DFT results

formula  symmetry  functional  result
HfMoO5  C2/c  CHGNet 0.3.0+D3(BJ) (machine-learned potential)  volume of the unit cell (Z = 4) 448.3 Å³
In2ZnZr3  P4/mmm  GGA-PBEsol  volume of the unit cell 120.5 Å³; number of atoms in the cell 6